formula & symmetry & functional & calculated band gap Eg [eV] \\
\hline
EuSiF₆ & R3̄ & r2SCAN+rVV10 & 1.6 \\